First-principles data

crystal  space group  method  result
LaFe$_{5}$P$_{3}$  Cmcm  r2SCAN  mean Bader basin volume (La) 20.5 Å³; mean Bader basin volume (Fe) 11.3 Å³; mean Bader basin volume (P) 17.5 Å³
BaAg2MgV2O8  P-3  r2SCAN  mean Bader basin volume (Ag) 17.9 Å³; mean Bader basin volume (Ba) 23.8 Å³; mean Bader basin volume (Mg) 4.6 Å³; mean Bader basin volume (V) 7.2 Å³; mean Bader basin volume (O) 13.9 Å³
Ba$_{8}$As$_{5}$I  I-4  r2SCAN+rVV10  mean Bader basin volume (Ba) 29.4 Å³; mean Bader basin volume (As) 44.3 Å³; mean Bader basin volume (I) 46.6 Å³
Hf$_{3}$Fe$_{2}$Ru  P4/mmm  r2SCAN  mean Bader basin volume (Hf) 13.6 Å³; mean Bader basin volume (Fe) 17.1 Å³; mean Bader basin volume (Ru) 20.7 Å³
FrK$_{2}$Sb  Fm-3m  r2SCAN+rVV10  mean Bader basin volume (Fr) 44.5 Å³; mean Bader basin volume (K) 23.3 Å³; mean Bader basin volume (Sb) 69.5 Å³
Ba$_{2}$RhBiN  P4/mmm  r2SCAN+rVV10  mean Bader basin volume (Ba) 27.0 Å³; mean Bader basin volume (Rh) 26.3 Å³; mean Bader basin volume (Bi) 43.4 Å³; mean Bader basin volume (N) 14.3 Å³
HfRhPt$_{2}$  P4/mmm  r2SCAN  mean Bader basin volume (Hf) 11.4 Å³; mean Bader basin volume (Rh) 15.6 Å³; mean Bader basin volume (Pt) 17.8 Å³
VMo2S4  C2/c  r2SCAN  mean Bader basin volume (V) 10.6 Å³; mean Bader basin volume (Mo) 12.8 Å³; mean Bader basin volume (S) 20.0 Å³
Sc$_{2}$Pt$_{2}$In$_{3}$Al  Cm  r2SCAN  mean Bader basin volume (Sc) 12.4 Å³; mean Bader basin volume (Pt) 28.8 Å³; mean Bader basin volume (In) 22.2 Å³; mean Bader basin volume (Al) 9.0 Å³
Mg$_{5}$GaSn  P4/mmm  r2SCAN  mean Bader basin volume (Mg) 8.7 Å³; mean Bader basin volume (Ga) 53.7 Å³; mean Bader basin volume (Sn) 56.8 Å³
Y$_{4}$CuZn$_{2}$Al  R-3m  r2SCAN  mean Bader basin volume (Y) 17.4 Å³; mean Bader basin volume (Cu) 27.1 Å³; mean Bader basin volume (Zn) 26.5 Å³; mean Bader basin volume (Al) 29.9 Å³
ordered PdGa$_{0.5}$Al$_{0.5}$  P2$_{1}$  r2SCAN  mean Bader basin volume (Pd) 19.4 Å³; mean Bader basin volume (Ga) 12.5 Å³; mean Bader basin volume (Al) 6.8 Å³
Nb14MoRh  P4/mmm  r2SCAN  mean Bader basin volume (Nb) 17.1 Å³; mean Bader basin volume (Mo) 19.2 Å³; mean Bader basin volume (Rh) 20.9 Å³
Na3La2SmS6  C2/m  r2SCAN+rVV10  mean Bader basin volume (Na) 9.5 Å³; mean Bader basin volume (La) 20.9 Å³; mean Bader basin volume (Sm) 17.8 Å³; mean Bader basin volume (S) 34.3 Å³
Ru$_{3}$Ir  Pmmn  r2SCAN  mean Bader basin volume (Ru) 13.1 Å³; mean Bader basin volume (Ir) 15.3 Å³
YSc$_{5}$P$_{6}$  C2/m  r2SCAN  mean Bader basin volume (Y) 14.2 Å³; mean Bader basin volume (Sc) 10.7 Å³; mean Bader basin volume (P) 27.7 Å³